Calculated properties

Q: What does HSE03 give for Zr2Nb3CrN6 (P3m1) (spins alternating (0001) planes) (remark: doubtful: it includes the strain energy of another functional's geometry)?
A: The energy difference ΔE relative to the ferromagnetically initialised solution is 17.83 meV per Cr atom.